YCd$_{2}$AsO$_{6}$ (R3, rhombohedral) by HSE06 hybrid DFT -> cell volume V (hexagonal axes) 361.3 Å³, number of atoms in the cell 30
La$_{4}$PtSe$_{3}$ (Cmmm, orthorhombic) by r2SCAN meta-GGA -> cell volume V 458.2 Å³, number of formula units Z 2, volume per atom 28.64 Å³